In₂Al₅As₆Sb in R3m was studied in MACE-MPA-0+D3(BJ) (machine-learned potential), where its volume of the unit cell (hexagonal axes, 42 atoms) equals 1043 Å³.
Within DFT-r2SCAN, Pd₅GeTe₂ in I4/mmm is found to have a cell volume V of 304.5 Å³ and a number of atoms in the cell of 16.
Within PET-OMAD-S+D3(BJ) (machine-learned potential), rutile SnO2 in P42/mnm is found to have a unit-cell volume of 72.08 Å³, a number of atoms in the cell of 6 and a volume per atom of 12.01 Å³.
Within DFT-r2SCAN, Ga₆P₄SbAs in C222 is found to have a unit-cell volume (Z = 2) of 526.7 Å³.